| compound | space group | method | result |
|---|---|---|---|
| C49 Si₂Ti | - | PET-OMat-S (machine-learned potential) | unit cell volume (Z = 4) 172.7 Å³ |
| tetragonal AlMnSn | I4mm, no. 107 | GGA-PBEsol | unit cell volume (Z = 2) 90.43 Å³ |
| cubic K₂S | Fm3̄m, no. 225 | vdW-DF2 | unit cell volume 421.1 Å³; number of atoms in the cell 12; volume per atom 35.09 Å³ |
| Sn2GeSiO8 | P2/m | GGA-PBE | unit cell volume 128.0 Å³; number of atoms in the cell 12; volume per atom 10.67 Å³ |
| triclinic Li₄H₁₆As₃PC₄O₁₂ | P1, no. 1 | MACE-MPA-0+D3(BJ) (machine-learned potential) | unit cell volume 430.5 Å³; number of formula units Z 1 |
| Ba2Au2Al6Si3 | I4mm | r²SCAN | unit cell volume (Z = 2) 539.5 Å³ |
| tetragonal AgLuSSe | I4₁md, no. 109 | GGA-PBE | unit cell volume 363.8 Å³; number of formula units Z 4 |
| covellite CuS | P63/mmc | revTPSS | unit cell volume 200.6 Å³; number of atoms in the cell 12 |
| monoclinic CoCu₃ | C2/m, no. 12 | PET-OMat-S (machine-learned potential) | unit cell volume 92.45 Å³; number of atoms in the cell 8 |
| NbGa3 | I4/mmm | LDA | unit cell volume (8 atoms) 120.7 Å³ |
| trigonal Ge₂InTe₃ | P3̄m1, no. 164 | GGA-PBEsol | unit cell volume (Z = 1) 160.5 Å³ |
| rock-salt LaTe | Fm-3m | r²SCAN | unit cell volume 273.8 Å³; number of formula units Z 4 |